Calculated properties

When C$_{24}$H$_{12}$B$_2$N$_4$O$_4$ (P$\bar{1}$) is calculated with r²SCAN+rVV10, the effective hole mass 18° away from the [110] direction is 6.9 m_0, the effective hole mass 13° away from the [1$\bar{1}$1] direction is 24 m_0 and the effective hole mass 10° away from the [1$\bar{1}$$\bar{1}$] direction is 44 m_0.
When Cs$_2$Mn(SO$_4$)F$_3$ (P2$_1$/c) is calculated with r²SCAN+U, the m$_h$ at 3° to [100] is 3.1 m_0.
When Na4LiAt5 (R-3m) is calculated with r²SCAN+rVV10, the effective hole mass parallel to the ab plane is 1.7 m_0 and the hole effective mass along [001] is 2.0 m_0.
We ran r²SCAN on Cs2CeW3O12 (R-3m) and found that its effective hole mass parallel to the ab plane is 3.6 m_0 and its hole effective mass along [001] is 1.5 m_0.
When AgGaGe2Se6 (Cc) is calculated with r²SCAN+rVV10, the m$_h$ at 18° to [100] is 4.3 m_0, the m$_h$* (∥ b) is 6.0 m_0 and the hole mass 18° off the ab-plane normal is 6.3 m_0.
When LaNpO$_4$(OH)$_2$ (P$\bar{1}$) is calculated with r²SCAN, the effective hole mass 10° away from the [01$\bar{1}$] direction is 1.6 m_0, the effective hole mass 15° away from the [1$\bar{1}$0] direction is 3.2 m_0 and the effective hole mass 5° away from the [111] direction is 16 m_0.
We ran r²SCAN+rVV10 on the cesium lead chloride CsPb$_3$Cl$_7$ (C2/m) and found that its m$_h$* (∥ b) is 1.1 m_0, its hole effective mass at 5° from the c axis is 2.3 m_0 and its m* of holes at 5° from the normal to (100) is 3.1 m_0.
We ran r²SCAN+U+rVV10 on Na3Li3MnBr8 (R-3m) and found that its effective hole mass parallel to the ab plane is 1.7 m_0 and its hole effective mass along [001] is 2.8 m_0.